Calculated properties

We ran r2SCAN on cubic Sr3Ta4O12 (space group Im-3, #204) and found that its total magnetic moment is 0.00 μB per formula unit.
When Co3Ge2S2 (space group R-3m) is calculated with r2SCAN, the total magnetic moment is 1.00 μB per formula unit.